Simulation summary

* CaPdIn$_{5}$ (P4/mmm, no. 123): rev-vdW-DF2 DOS near E$_{F}$ (about ±0.4 eV) 0.363 states/eV per atom
* Pd$_{3}$Sn (I4/mmm, no. 139): PBEsol DOS near E$_{F}$ (about ±0.4 eV) 0.394 states/eV per atom
* NbRhCoGa (I$\bar{4}$m2, no. 119), substitutional tin on the gallium site (SnGa), 20% Sn: HISS DOS near E$_{F}$ (about ±0.4 eV) 0.322 states/eV per atom
* ZrMo$_{2}$SiC$_{4}$ (P3m1, no. 156), substitutional indium on the zirconium site (InZr), 1 in 4: r2SCAN+SOC DOS near E$_{F}$ (about ±0.4 eV) 0.381 states/eV per atom